crystal & symmetry & method & result \\
\hline
monoclinic NaK2RbBr4 & P2/m & r²SCAN+D3(BJ)-ATM & cell volume V 275.4 Å³; number of atoms in the cell 8 \\
kotulskite (PdTe) & P63/mmc & r2SCAN & unit cell volume 86.96 Å³; number of formula units Z 2; volume per atom 21.74 Å³ \\
trigonal Al4Te2SeS & P31m & LDA & unit-cell volume 625.2 Å³; number of formula units Z 3; volume per atom 26.05 Å³ \\
tetragonal In4PSb3 & P-4m2 & PBEsol & cell volume V 257.6 Å³; number of formula units Z 1 \\
monoclinic V2OH4 & C2/m & HISS & cell volume 93.85 Å³; number of atoms in the cell 14 \\
monoclinic MoV2O6F4 & P21 & r²SCAN+rVV10 & conventional cell volume 319.5 Å³; number of atoms in the cell 26; volume per atom 12.29 Å³ \\
tetragonal CdSnPbS3 & I4mm & PET-OMAD-S (machine-learned potential) & cell volume V 279.3 Å³; number of formula units Z 2 \\
Al3InN4 & Pm-3m & PET-MAD-S 1.6 (machine-learned potential) & unit-cell volume 76.12 Å³; number of formula units Z 1; volume per atom 9.514 Å³ \\
cubic ZnZr2Hf & Fm-3m & PBE & cell volume V 326.7 Å³; number of formula units Z 4 \\
orthorhombic HfCd2O4 & Pbam & PBE & unit cell volume (14 atoms) 188.6 Å³ \\
trigonal CdAgLaSb2 & P3m1 & PBEsol & unit-cell volume (Z = 1) 137.4 Å³ \\
hexagonal In3ZnAg3 & P63/mmc & PET-OMAD-S (machine-learned potential) & cell volume V (14 atoms) 275.5 Å³ \\
monoclinic Cu2CaO3 & C2/c & r2SCAN & unit-cell volume 276.0 Å³; number of formula units Z 4 \\
triclinic Sn2Cu4Ba2SeS5Te2 & P1 & PBEsol & cell volume V 401.3 Å³; number of atoms in the cell 16; volume per atom 25.08 Å³ \\
rhombohedral ZnCd4S5 & R3m & PET-MAD-S 1.6 (machine-learned potential) & volume of the unit cell (hexagonal axes) 725.1 Å³; number of atoms in the cell 30 \\
orthorhombic Ga2ZnO4 & Cmcm & r2SCAN & volume of the unit cell 264.8 Å³; number of atoms in the cell 28 \\
triclinic Ga3VO12H12 & P1 & r²SCAN+rVV10 & volume of the conventional unit cell 200.2 Å³; number of atoms in the cell 28 \\
trigonal ThMgCu2Se4 & P-3m1 & r2SCAN & unit cell volume (Z = 1) 186.5 Å³ \\
triclinic W3Bi17O34 & P1 & r²SCAN+U+rVV10 & unit cell volume 850.5 Å³; number of atoms in the cell 54 \\
tetragonal GaCoRuV & P4mm & r2SCAN & cell volume (Z = 1) 50.71 Å³ \\
monoclinic Te4BiAs3Cl4 & Cm & PET-MAD-S 1.6+D3(BJ) (machine-learned potential) & cell volume 683.8 Å³; number of atoms in the cell 24; volume per atom 28.49 Å³ \\
monoclinic Al3N2As & Cm & r2SCAN & cell volume V (Z = 4) 334.4 Å³ \\
orthorhombic Al4BaTe7 & Pmn21 & r²SCAN+rVV10 & conventional cell volume (Z = 2) 800.2 Å³ \\
orthorhombic Cs4ClBr3 & Cmmm & PBE & unit-cell volume 654.9 Å³; number of formula units Z 2 \\
trigonal MnSrAsO6 & P312 & r²SCAN+U & unit cell volume 113.5 Å³; number of formula units Z 1 \\
Ga3PSb2 & C222 & MACE-MPA-0 (machine-learned potential) & unit cell volume 634.6 Å³; number of atoms in the cell 24; volume per atom 26.44 Å³ \\
rhombohedral YNaS2 & R-3m & r2SCAN & unit cell volume (hexagonal axes, 12 atoms) 271.8 Å³ \\
orthorhombic PbAgF3 & Pnma & r²SCAN+rVV10 & cell volume V (Z = 4) 339.2 Å³; volume per atom 16.96 Å³ \\
monoclinic Au2P2SeS3 & Cm & optB88-vdW & unit cell volume 371.8 Å³; number of formula units Z 2 \\
alpha-ReCsO4 & - & LDA & cell volume V 462.3 Å³; number of atoms in the cell 24 \\
Nb3Mo2 & I4/mmm & PET-OMAD-S (machine-learned potential) & volume of the unit cell 165.5 Å³; number of formula units Z 2; volume per atom 16.55 Å³ \\
Cu2GaAlO4 & P-3m1 & LDA & unit cell volume 81.40 Å³; number of formula units Z 1 \\